CuFeF6 (space group P21/c) | r2SCAN | computed band gap 1.17 eV
AgK3Cl2 (space group P-3m1, #164) | HSE06 | computed band gap 1.55 eV
ScRb3F6 (space group Fm-3m, #225) | HSE06 | computed band gap 8.17 eV
AgKSe (space group P4/nmm, #129) | HSE06 | computed band gap 1.43 eV
KB2F7 (space group P212121), start: r²SCAN | GW (G0W0@r2SCAN) | computed band gap 13.96 eV
Bi2Ba2O7 (space group Imma, #74) | DD-r2SCANH with spin-orbit coupling | computed band gap 1.96 eV
layered alpha-AlLiO2 | HSE06 | computed band gap 8.47 eV
CsMn4AsSe3 (space group Amm2) | HSE06 | computed band gap 2.52 eV
K2FeVF6 (space group Fm-3m) | HSE06 | computed band gap 3.38 eV
ScTi2S4Cl3 (space group P-3) | r2SCAN+D4 | computed band gap 0.25 eV
HfCs2Se2S (space group Cmcm, #63) | HSE06 | computed band gap 2.52 eV
Be2Li10O7 (space group P-1, #2) | PBE | computed band gap 5.16 eV
CdAu2Ti (space group Fm-3m, #225) | r2SCAN | computed band gap 0.00 eV
Nb2ScYO8 (space group P2, #3) | GLLB-SC | computed band gap 5.89 eV
CuSrSbOSe2 (space group P2_1/m, #11) | r2SCAN+rVV10 | computed band gap 1.30 eV
InScN2 (space group R3m, #160), uniaxial strain ∥ [11-20]: +0.75% | r2SCAN | computed band gap 1.65 eV
In7Rh9Ba2 (space group P6/mmm, #191) | r2SCAN | computed band gap 0.00 eV
BSe (space group R-3m, #166) | HSE06 | computed band gap 2.65 eV
HfTeS (space group P3m1) | HSE06 | computed band gap 0.45 eV
Ta5In (space group P4/mmm) | PBE | computed band gap 0.00 eV
LaKO2 (space group P6_3/mmc, #194), spin-unpolarized | r2SCAN | computed band gap 3.52 eV
GaSe, sheet | PBEsol+D3(BJ) | computed band gap 2.30 eV
β-AlCaNaF6 | PBE0 | computed band gap 10.26 eV
CoPSe (space group P2_13, #198) | HSE06 | computed band gap 1.70 eV